Compound, Space group, Theory, Remark, Result
Cu2TaTi, "P2/m, #10", HSE, -, unit cell volume (4 atoms) 59.99 Å³; volume per atom 15.00 Å³
K2CsF3, "P-3m1, #164", HSE, -, unit cell volume (Z = 1) 132.0 Å³
NbZnF6, "P-1, #2", r²SCAN, -, unit cell volume (Z = 1) 109.4 Å³
CdNbBr4, "C2/m, #12", rVV10, doubtful: it relaxed to a cell whose proportions differ from the given one's by over 8%, unit cell volume (Z = 2) 346.0 Å³